Calculated properties

* YSi3N5 (space group P212121): r2SCAN strongest Raman line 132 cm-1, strongest Raman line percent of area 25, strongest Raman line efficiency 92 ×10⁻⁹ per cm per sr, total Raman efficiency 370 ×10⁻⁹ per cm per sr, mean electronic permittivity 4.81
* scheelite-type CaF4Zn: r2SCAN strongest Raman line 481 cm-1, strongest Raman line percent of area 26, strongest Raman line efficiency 11 ×10⁻⁹ per cm per sr, total Raman efficiency 43 ×10⁻⁹ per cm per sr, mean electronic permittivity 2.27
* triclinic AgGaS5Zn3 (space group P1): r2SCAN strongest Raman line 245 cm-1, strongest Raman line percent of area 18, strongest Raman line efficiency 180 ×10⁻⁹ per cm per sr, total Raman efficiency 980 ×10⁻⁹ per cm per sr, mean electronic permittivity 5.70
* trigonal MgS2Zn (space group P3m1): r2SCAN strongest Raman line 80 cm-1, strongest Raman line percent of area 56, strongest Raman line efficiency 43 ×10⁻⁹ per cm per sr, total Raman efficiency 77 ×10⁻⁹ per cm per sr, mean electronic permittivity 4.55
* trigonal CaO6SiTe (space group P312): r2SCAN strongest Raman line 744 cm-1, strongest Raman line percent of area 67, strongest Raman line efficiency 310 ×10⁻⁹ per cm per sr, total Raman efficiency 460 ×10⁻⁹ per cm per sr, mean electronic permittivity 3.22